{"formula": "monoclinic Sr7ZnIr16O48", "sg": "Cm, #8", "xc": "r²SCAN", "cell volume (Z = 2) [Å³]": 1999}
{"formula": "tetragonal Pd3PtCd2", "sg": "P4/mmm, #123", "xc": "PBEsol", "volume of the unit cell (Z = 1) [Å³]": 94.95, "volume per atom [Å³]": 15.82}